formula  symmetry  case  functional  remark  result
Dy$_{7}$Ir$_{2}$Te$_{2}$ (dysprosium iridium telluride)  Imm2, orthorhombic  -  r2SCAN  -  density 10.1 g/cm³
Pm-3m TbMg(100) on P-6m2 WC(10-10)  -  -  r2SCAN+rVV10  -  work of separation 3.67 J/m²; shortest distance across 2.25 Å; contact potential -2.57 eV
NdPdBr  P-3m1  -  r2SCAN+rVV10  -  lattice thermal conductivity along a at 300 K by the Boltzmann equation in r2SCAN 1.91 W/(m K); lattice thermal conductivity along b at 300 K by the Boltzmann equation in r2SCAN 1.91 W/(m K); lattice thermal conductivity along c at 300 K by the Boltzmann equation in r2SCAN 0.56 W/(m K); free path beyond which half of the heat is carried at 300 K by the Boltzmann equation in r2SCAN 9.9 nm; mean lattice thermal conductivity with one isotope of each element at 300 K by the Boltzmann equation in r2SCAN 1.46 W/(m K); share of the heat-carrying phonons' scattering that is by four-phonon collisions at 300 K by the Boltzmann equation in r2SCAN 10.0 %
C17H8Br2F4O2  P-1  -  r2SCAN+rVV10  -  electron density of states mass 3.9 m_e; effective density of conduction states at 300 K 2e+20 per cm³; distance to the next conduction band 0.02 eV; hole mass 7.7 m_e; hole density of states mass 6.0 m_e; effective density of valence states at 300 K 3.7e+20 per cm³
Sr-Ag-In compound Sr$_{2}$Ag$_{9}$In$_{3}$  Cmcm, orthorhombic  -  r2SCAN  -  mean Bader charge (Sr) 1.40 e; mean Bader charge (Ag) -0.35 e; mean Bader charge (In) 0.11 e
Hf$_{3}$TaN (hafnium tantalum nitride)  Pm$\bar{3}$m, cubic  -  SevenNet-0 (machine-learned potential)  without LO-TO splitting  highest zone-center phonon frequency 356 cm-1
Ru-Co compound Ru$_{3}$Co  P6$_{3}$/mmc, hexagonal  (0001) surface, film 6.2 angstroms in thickness  r2SCAN  -  surface energy 2.69 J/m2
NiRhZnIn  Pmmm  -  r2SCAN  -  mean Bader charge (Ni) -0.23 e; mean Bader charge (Rh) -0.67 e; mean Bader charge (Zn) 0.34 e; mean Bader charge (In) 0.56 e
Co$_{2}$Te$_{3}$ (cobalt telluride)  R$\bar{3}$, rhombohedral  double counting: fixed, bands: pbesol, kelvin: 600  PBEsol+DMFT at 600 K with a fixed double counting  -  magnetic ions' share of the states at the poorer edge of the gap by DMFT, taken as 0 if there is no gap or a wide band sets it 0.00 %
C$_{9}$H$_{10}$ClN$_{3}$O  P$\bar{1}$, triclinic  -  r2SCAN+rVV10  -  energy above hull 235 meV/atom; cohesive energy 4.81 eV/atom; density 1.61 g/cm³
Y-Al compound Y$_{3}$Al$_{4}$  Immm, orthorhombic  -  r2SCAN  -  electrons per atom (filled shells, Y 4d) 2.2; band centre from the Fermi level (filled shells, Y 4d) -1.63 eV; electrons per atom (filled shells, Al 3p) 2.3; band centre from the Fermi level (filled shells, Al 3p) -2.39 eV
Hf-Ti-Zn-In compound HfTiZnIn  P4mm, tetragonal  under biaxial strain of +2.4% in the (001) plane  PBEsol  doubtful: differences from other cells or methods may come from unequal k-meshes, smearings or other settings  lowest optical phonon at the zone centre (negative if imaginary) 98.22 cm⁻¹
Ti-Rh-Ga compound Ti$_{3}$Rh$_{2}$Ga$_{3}$  P$\bar{6}$2m, hexagonal  -  r2SCAN  -  field gradient Vzz (Ga) -6.74 ×10²¹ V/m²; field gradient's asymmetry (Ga) 0.29; quadrupole coupling size (Ga) 27.9 MHz; highest NQR line (Ga) 14.1 MHz
Cu$_{2}$MgRh$_{4}$S$_{8}$ (copper magnesium rhodium sulfide)  R$\bar{3}$m, rhombohedral  hole-type charge carriers  HSE06 + SOC  -  Seebeck coefficient at 300 K (doping 1e+18 per cm³) 745 μV/K; Seebeck coefficient at 300 K (doping 1e+19 per cm³) 546 μV/K; Seebeck coefficient at 300 K (doping 1e+20 per cm³) 348 μV/K; Seebeck coefficient at 300 K (doping 1e+21 per cm³) 151 μV/K
double perovskite InCs$_{2}$SbCl$_{6}$  -  -  rev-vdW-DF2  -  net magnetic moment 0.00 μB/atom
SnIn$_{4}$Sb$_{2}$Se  C2, monoclinic  -  r2SCAN  -  volume 34.3 Å³/atom
Y$_{3}$In$_{5}$S$_{12}$ (yttrium indium sulfide)  P2/c, monoclinic  -  r2SCAN  -  density 3.71 g/cm³; energy above competing phases 126 meV/atom; cohesive energy 4.25 eV/atom
La-Pd-Pt compound LaPdPt  Cmcm, orthorhombic  -  r2SCAN  -  electrons per atom (filled shells, Pt 5d) 9.0; band centre from the Fermi level (filled shells, Pt 5d) -3.02 eV
La-In compound LaIn$_{2}$  Imma, orthorhombic  -  PBEsol  -  formation energy -0.56 eV/atom
KMgAlSb$_{2}$ (potassium magnesium aluminum antimonide)  C2/m, monoclinic  -  r2SCAN+rVV10  -  quadrupole coupling size (Mg) 3.35 MHz; highest NQR line (Mg) 0.942 MHz; field gradient Vzz (Al) -1.20 ×10²¹ V/m²; field gradient's asymmetry (Al) 0.89; quadrupole coupling size (Al) 4.27 MHz; highest NQR line (Al) 1.15 MHz
CsZnAuS2  Cmme  -  r2SCAN+rVV10  -  electrons per atom (filled shells, S 3p) 5.1; band centre from the valence band top (filled shells, S 3p) -2.98 eV
SrMnAs (strontium manganese arsenide)  P4/nmm, tetragonal  -  rVV10  not the ground state  lowest optical phonon at the zone centre (negative if imaginary) 77.04 cm⁻¹
La$_{2}$SiO$_{4}$Te  Pbcm, orthorhombic  -  r2SCAN  -  rms displacement along one axis at 298 K (La) 0.079 Å; rms displacement along one axis at 298 K (Si) 0.067 Å; rms displacement along one axis at 298 K (O) 0.084 Å; rms displacement along one axis at 298 K (Te) 0.089 Å
PbMgCdO$_{4}$ (lead magnesium cadmium oxide)  Imma, orthorhombic  -  r2SCAN  -  electron density of states mass 0.23 m_e; effective density of conduction states at 300 K 2.8e+18 per cm³; distance to the next conduction band 2.31 eV; hole mass 4.5 m_e; hole density of states mass 10 m_e; effective density of valence states at 300 K 8.1e+20 per cm³